Simulation summary

| crystal | symmetry | theory | result |
|---|---|---|---|
| Y2CoNi2 | Immm | r2SCAN | E_f -0.26 eV/atom |
| Zr9SnO20 | C2/m | r2SCAN | volume 12.8 Å3/atom |